DFT results

| compound | symmetry | functional | result |
|---|---|---|---|
| tetragonal ordered SrPd2In1.5Ga0.5 | P-4m2 | DFT-r2SCAN | mean Bader basin volume (Sr) 19.8 Å³; mean Bader basin volume (Pd) 25.2 Å³; mean Bader basin volume (In) 22.4 Å³; mean Bader basin volume (Ga) 19.9 Å³ |
| monoclinic AuCr3O8 | C2/m | r²SCAN+U | mean Bader basin volume (Au) 27.4 Å³; mean Bader basin volume (Cr) 7.4 Å³; mean Bader basin volume (O) 15.3 Å³ |
| YZrCu2 | P4/mmm | DFT-r2SCAN | mean Bader basin volume (Y) 16.8 Å³; mean Bader basin volume (Zr) 15.7 Å³; mean Bader basin volume (Cu) 21.8 Å³ |
| Al4GeS4 | Pa-3 | DFT-r2SCAN | mean Bader basin volume (Al) 6.8 Å³; mean Bader basin volume (Ge) 39.7 Å³; mean Bader basin volume (S) 31.1 Å³ |
| tetragonal SrAuIn6 | P4/mmm | DFT-r2SCAN | mean Bader basin volume (Sr) 22.7 Å³; mean Bader basin volume (Au) 26.6 Å³; mean Bader basin volume (In) 27.7 Å³ |
| tetragonal La2PdPt3Al4 | P-4m2 | DFT-r2SCAN | mean Bader basin volume (La) 21.3 Å³; mean Bader basin volume (Pd) 23.8 Å³; mean Bader basin volume (Pt) 32.6 Å³; mean Bader basin volume (Al) 7.8 Å³ |
| hexagonal Pt6Ge2Si | P-62m | DFT-r2SCAN | mean Bader basin volume (Pt) 17.5 Å³; mean Bader basin volume (Ge) 11.7 Å³; mean Bader basin volume (Si) 8.0 Å³ |
| orthorhombic Ca2AuSn | Amm2 | DFT-r2SCAN | mean Bader basin volume (Ca) 15.2 Å³; mean Bader basin volume (Au) 37.9 Å³; mean Bader basin volume (Sn) 40.1 Å³ |
| monoclinic KCeVS4 | P21/m | r²SCAN+rVV10 | mean Bader basin volume (K) 21.2 Å³; mean Bader basin volume (Ce) 20.1 Å³; mean Bader basin volume (V) 10.1 Å³; mean Bader basin volume (S) 31.3 Å³ |
| BaNi2As2 | C2/c | DFT-r2SCAN | mean Bader basin volume (Ba) 25.9 Å³; mean Bader basin volume (Ni) 14.1 Å³; mean Bader basin volume (As) 22.8 Å³ |
| SrMg8Pd4 | I4/mmm | DFT-r2SCAN | mean Bader basin volume (Sr) 20.1 Å³; mean Bader basin volume (Mg) 9.4 Å³; mean Bader basin volume (Pd) 40.0 Å³ |
| monoclinic LaGa3 | C2/m | DFT-r2SCAN | mean Bader basin volume (La) 23.5 Å³; mean Bader basin volume (Ga) 20.9 Å³ |
| rhombohedral Ba4Ru3NbO12 | R-3m | DFT-r2SCAN | mean Bader basin volume (Ba) 21.9 Å³; mean Bader basin volume (Ru) 10.6 Å³; mean Bader basin volume (Nb) 9.0 Å³; mean Bader basin volume (O) 12.2 Å³ |
| tetragonal Pd9GaSn2 | P4/mmm | DFT-r2SCAN | mean Bader basin volume (Pd) 16.0 Å³; mean Bader basin volume (Ga) 12.2 Å³; mean Bader basin volume (Sn) 15.4 Å³ |
| monoclinic NaTiNbSe4 | Cm | DFT-r2SCAN | mean Bader basin volume (Na) 9.8 Å³; mean Bader basin volume (Ti) 10.1 Å³; mean Bader basin volume (Nb) 14.0 Å³; mean Bader basin volume (Se) 32.6 Å³ |
| trigonal Nb3SeBr6Cl | P3m1 | r²SCAN+rVV10 | mean Bader basin volume (Nb) 14.0 Å³; mean Bader basin volume (Se) 27.2 Å³; mean Bader basin volume (Br) 30.6 Å³; mean Bader basin volume (Cl) 26.9 Å³ |
| rhombohedral Mg9Si5 | R-3 | DFT-r2SCAN | mean Bader basin volume (Mg) 7.0 Å³; mean Bader basin volume (Si) 42.1 Å³ |
| trigonal Ru2Rh2Pt | P-3m1 | DFT-r2SCAN | mean Bader basin volume (Ru) 13.3 Å³; mean Bader basin volume (Rh) 13.8 Å³; mean Bader basin volume (Pt) 15.7 Å³ |
| orthorhombic Rh6InGa5 | Cmmm | DFT-r2SCAN | mean Bader basin volume (Rh) 16.6 Å³; mean Bader basin volume (In) 13.4 Å³; mean Bader basin volume (Ga) 11.1 Å³ |
| PbCeV2O8 | I-4m2 | DFT-r2SCAN | mean Bader basin volume (Pb) 18.4 Å³; mean Bader basin volume (Ce) 15.6 Å³; mean Bader basin volume (V) 7.6 Å³; mean Bader basin volume (O) 15.7 Å³ |
| hexagonal Y3Mg3PtGa2 | P-62m | DFT-r2SCAN | mean Bader basin volume (Y) 17.7 Å³; mean Bader basin volume (Mg) 7.6 Å³; mean Bader basin volume (Pt) 46.0 Å³; mean Bader basin volume (Ga) 38.5 Å³ |
| C12H8N6 | P21/c | r²SCAN+rVV10 | mean Bader basin volume (C) 9.2 Å³; mean Bader basin volume (H) 5.8 Å³; mean Bader basin volume (N) 14.1 Å³ |
| monoclinic Ba2ZnSi2 | C2/m | DFT-r2SCAN | mean Bader basin volume (Ba) 29.4 Å³; mean Bader basin volume (Zn) 22.0 Å³; mean Bader basin volume (Si) 30.8 Å³ |
| triclinic AlSn4Se6 | P1 | r²SCAN+rVV10 | mean Bader basin volume (Al) 6.0 Å³; mean Bader basin volume (Sn) 27.9 Å³; mean Bader basin volume (Se) 36.2 Å³ |
| orthorhombic Y7CoSe5 | Cmc21 | DFT-r2SCAN | mean Bader basin volume (Y) 18.2 Å³; mean Bader basin volume (Co) 38.0 Å³; mean Bader basin volume (Se) 31.4 Å³ |
| hexagonal LuNiP | P63/mmc | DFT-r2SCAN | mean Bader basin volume (Lu) 13.6 Å³; mean Bader basin volume (Ni) 14.4 Å³; mean Bader basin volume (P) 19.6 Å³ |
| orthorhombic Rh3Pt3B2 | Cmcm | DFT-r2SCAN | mean Bader basin volume (Rh) 14.0 Å³; mean Bader basin volume (Pt) 16.3 Å³; mean Bader basin volume (B) 6.1 Å³ |
| trigonal NiSe2 (nickel diselenide) | P-3m1 | r²SCAN+rVV10 | mean Bader basin volume (Ni) 10.4 Å³; mean Bader basin volume (Se) 21.8 Å³ |
| ZrIrPdCu | Pmmm | DFT-r2SCAN | mean Bader basin volume (Zr) 11.9 Å³; mean Bader basin volume (Ir) 19.9 Å³; mean Bader basin volume (Pd) 16.9 Å³; mean Bader basin volume (Cu) 12.2 Å³ |
| monoclinic Ni3Pd2Se8 | C2/m | DFT-r2SCAN | mean Bader basin volume (Ni) 10.7 Å³; mean Bader basin volume (Pd) 17.8 Å³; mean Bader basin volume (Se) 22.5 Å³ |
| monoclinic Na2MnInSe4 | P2/m | DFT-r2SCAN | mean Bader basin volume (Na) 9.7 Å³; mean Bader basin volume (Mn) 11.8 Å³; mean Bader basin volume (In) 16.2 Å³; mean Bader basin volume (Se) 33.8 Å³ |
| tetragonal MgCo2In5 | P42/m | DFT-r2SCAN | mean Bader basin volume (Mg) 6.9 Å³; mean Bader basin volume (Co) 16.3 Å³; mean Bader basin volume (In) 24.3 Å³ |